Computed values

crystal & symmetry & method & result \\
\hline
LiMgMoCl$_6$ & P$\bar{3}$1c, no. 163 & r2SCAN+U & volume of the unit cell (Z = 2) 399.1 Å³ \\
TiVO$_4$ & Cm, no. 8 & r2SCAN+U & volume of the unit cell 135.5 Å³; number of formula units Z 2; volume per atom 11.29 Å³ \\
β-Sn & - & LDA & volume of the unit cell 106.8 Å³; number of atoms in the cell 4 \\
AgLiSO4 & P63 & PBE & volume of the unit cell 188.2 Å³; number of atoms in the cell 14 \\
CoIn & Pm-3m & LDA & volume of the unit cell (Z = 1) 28.06 Å³ \\
SnGe & P6$_3$mc, no. 186 & r2SCAN & volume of the unit cell (4 atoms) 115.0 Å³ \\
InGa2Sb3 & Imm2 & PET-MAD-S 1.6+D3(BJ) (machine-learned potential) & volume of the unit cell 363.7 Å³; number of formula units Z 2 \\
In$_3$Al$_2$Sb$_4$As & Imm2, no. 44 & r2SCAN & volume of the unit cell 627.0 Å³; number of atoms in the cell 20 \\